According to r2SCAN, SrPdIn₂ in Cmcm has a thermal pressure coefficient along the a axis at 300 K of 3.2 MPa/K, a thermal pressure coefficient along the b axis at 300 K of 2.4 MPa/K and a compressive thermal stress along c per unit temperature rise in a fixed cell at 300 K of 2.8 MPa/K.
According to r2SCAN with spin–orbit coupling, C16H16BrNO in P21 has a r2SCAN band gap with spin-orbit coupling of 3.64 eV.
At the r2SCAN+U shifted to the HSE06 gap level, BaNiPdO₄ in Imma shows a refractive index along the a axis at 589 nm of 2.44, a b-axis refractive index at 589 nm of 2.66 and a real part of the refractive index for E ∥ c at 589 nm of 2.72.
At the HSE06 level, AgCdCl₃ in C2/m shows a calculated energy gap of 3.43 eV.